DFT results

We ran r2SCAN+SOC on HfMoN in P4/nmm and found that its calculated energy gap is 0.00 eV.

We ran hybrid DFT (HSE06) on SiO₂ in C222₁ and found that its calculated energy gap is 7.48 eV. When SiO2 (amorphous) is measured, the band gap is 8.9 eV (approximate).

We ran hybrid DFT (HSE06) on Zn₂SnS₄ in I-4 (in the Zn₂SnSe₄ lattice) and found that its calculated energy gap is 2.29 eV.

We ran hybrid DFT (HSE06) on gillespite I (BaFeSi₄O₁₀) and found that its calculated energy gap is 4.37 eV.

We ran DFT (r2SCAN) on LaTa₃O₉ in Pnma and found that its calculated energy gap is 3.30 eV. Experimentally, LaTa3O9 (perovskite) has a band gap of 3.87 eV.

When NaTlReF₆ in P-31c is calculated with hybrid DFT (HSE06), the calculated energy gap is 4.15 eV.

We ran hybrid DFT (HSE06) on SrCo₂Ge₂ in I4/mmm and found that its calculated energy gap is 0.00 eV.

We ran hybrid DFT (HSE06) on Li₂AuCu₃ in P4/mmm (in the Pd₂AuCu₃ lattice) and found that its calculated energy gap is 0.00 eV.

We ran hybrid DFT (HSE06) on PtSe₂ in Pnnm and found that its calculated energy gap is 0.00 eV. Measurements on PtSe2 (1T, P-3m1) find a band gap of 0.62 eV (film, bilayer, scanning tunneling spectroscopy).

We ran hybrid DFT (HSE06) on K₂NaZnB₅O₁₀ in C2/c and found that its calculated energy gap is 6.01 eV.

We ran DFT (r2SCAN) on CaPtGe in Imm2 and found that its calculated energy gap is 0.00 eV.

When CsTlPbF4 in I4mm is calculated with hybrid DFT (HSE06), the calculated energy gap is 4.02 eV.

When V₄Fe₃Ru₂ in P-3m1 is calculated with DFT (r2SCAN), the calculated energy gap is 0.00 eV.

We ran sX-LDA on CaSc₂FeS₆ in R-3 and found that its calculated energy gap is 0.00 eV.

When MnCo₂Sn in Fm-3m is calculated with hybrid DFT (HSE06), the calculated energy gap is 0.00 eV.

We ran hybrid DFT (HSE06) on AgZnGaTe3 in Cm and found that its calculated energy gap is 0.98 eV.